Calculated properties

Task: estimate the HSE06+D3 result for Bi₂S₂Te (space group R-3m, #166).
Answer: cell volume V (hexagonal axes, Z = 3) 436.1 Å³ and volume per atom 29.07 Å³

Task: estimate the DFT-r2SCAN result for Th₃Re₅Si₅ (space group Amm2, #38).
Answer: volume of the unit cell (Z = 2) 488.5 Å³

Task: estimate the DFT-PBE result for Si2ON2 (space group Cmc21).
Answer: volume of the conventional unit cell 243.4 Å³ and number of atoms in the cell 20

Task: estimate the PET-OMat-S (machine-learned potential) result for Ba2ZrSnO6 (space group Fm-3m).
Answer: unit cell volume 596.5 Å³, number of atoms in the cell 40 and volume per atom 14.91 Å³

Q: What does DFT-r2SCAN give for Ba₂Ni₃Ir₅ (space group R-3m, #166)?
A: The volume of the conventional unit cell (hexagonal axes, 90 atoms) is 1573 Å³.

Q: What does DFT-r2SCAN give for YMgIn (space group P-62m, #189)?
A: The unit cell volume (9 atoms) is 228.7 Å³.

Q: What does PET-OMat-S (machine-learned potential) give for RuCrCN (space group P-6m2, #187)?
A: The cell volume V is 72.50 Å³, the number of formula units Z is 2 and the volume per atom is 9.063 Å³.

Task: estimate the r²SCAN+D3(BJ) result for GeBiTe₃ (space group P-31m, #162).
Answer: unit-cell volume 341.4 Å³ and number of formula units Z 2

Task: estimate the PET-OMat-S (machine-learned potential) result for HgZn4S4Se (space group Imm2).
Answer: unit cell volume 442.1 Å³, number of formula units Z 2 and volume per atom 22.10 Å³

Task: estimate the DFT-r2SCAN result for Hg₅CdZn₂S₈ (space group P-42m, #111).
Answer: cell volume V 386.2 Å³ and number of formula units Z 1

Task: estimate the DFT (LDA) result for HfZrCl8 (space group P2).
Answer: volume of the conventional unit cell 242.9 Å³, number of formula units Z 1 and volume per atom 24.29 Å³

Q: What does DFT-PBE give for LuSc₃Ga₂Al₂O₁₂ (space group R3, #146)?
A: The volume of the conventional unit cell (hexagonal axes, 60 atoms) is 640.8 Å³.

Q: What does DFT-PBEsol give for InAl₂N₂As (space group P3m1, #156)?
A: The conventional cell volume (Z = 1) is 89.99 Å³.

Q: What does DFT-PBEsol give for Ti₃NiS₆ (space group R-3, #148)?
A: The cell volume V (hexagonal axes, Z = 3) is 479.8 Å³.

Q: What does DFT-HSE06 give for BaSrCd4Ag2Zn2 (space group Amm2)?
A: The volume of the conventional unit cell (20 atoms) is 513.8 Å³ and the volume per atom is 25.69 Å³.

Q: What does DFT-r2SCAN give for Au₈Sn (space group I4/mmm, #139)?
A: The unit-cell volume is 326.0 Å³ and the number of formula units Z is 2.

Task: estimate the DFT-PBEsol result for Mn₂AuAl (space group P4/mmm, #123).
Answer: volume of the unit cell 58.55 Å³, number of formula units Z 1 and volume per atom 14.64 Å³

Task: estimate the r²SCAN+U result for Ho₈Cr₇O₂₈(SO₄) (space group I222, #23).
Answer: conventional cell volume 1236 Å³ and number of formula units Z 2

Q: What does PBE+D3(BJ) give for Nb₂WMoSe₈ (space group Imm2, #44)?
A: The volume of the unit cell is 490.7 Å³, the number of formula units Z is 2 and the volume per atom is 20.45 Å³.

Q: What does DFT-PBE give for Ga2AlAs2Sb (space group Imm2)?
A: The cell volume V is 310.2 Å³ and the number of formula units Z is 2.

Task: estimate the r²SCAN+rVV10 result for KCOF3 (space group P-3m1).
Answer: volume of the unit cell (Z = 2) 190.4 Å³

Q: What does DFT-PBEsol give for V3MoB4 (space group Pm)?
A: The volume of the conventional unit cell is 73.76 Å³, the number of formula units Z is 1 and the volume per atom is 9.220 Å³.

Task: estimate the DFT-r2SCAN result for InAlAsBi (space group P-4m2).
Answer: volume of the unit cell (Z = 2) 240.8 Å³

Task: estimate the PET-OMat-S (machine-learned potential) result for BaCu₂As₂ (space group P4/nmm, #129).
Answer: volume of the unit cell (Z = 2) 203.2 Å³ and volume per atom 20.32 Å³

Q: What does MACE-MPA-0 (machine-learned potential) give for ordered Si₁.₅Ge₁.₅N₄ (space group C2, #5)?
A: The unit cell volume (28 atoms) is 300.2 Å³ and the volume per atom is 10.72 Å³.

Task: estimate the DFT-r2SCAN result for IrAg (space group P4/nmm, #129).
Answer: cell volume V 62.80 Å³ and number of atoms in the cell 4

Q: What does DFT-HSE06 give for SrGaSiH (space group P3m1)?
A: The unit cell volume (4 atoms) is 75.13 Å³ and the volume per atom is 18.78 Å³.

Q: What does DFT-r2SCAN give for NaB₅C (space group P4mm, #99)?
A: The unit cell volume (Z = 1) is 66.92 Å³.

Task: estimate the r²SCAN+rVV10 result for MnAsO₄ (space group I4₁md, #109).
Answer: volume of the unit cell (Z = 4) 232.8 Å³

Q: What does HSEsol+SOC give for In₄NAs₂Sb (space group I-4, #82)?
A: The cell volume is 402.1 Å³ and the number of formula units Z is 2.

Q: What does r²SCAN+rVV10 give for Sc₂CuSi (space group P2₁/m, #11)?
A: The cell volume V is 143.3 Å³, the number of formula units Z is 2 and the volume per atom is 17.91 Å³.

Task: estimate the DFT (LDA) result for Sc₄RhAg₃ (space group P4/mmm, #123).
Answer: unit cell volume (8 atoms) 142.8 Å³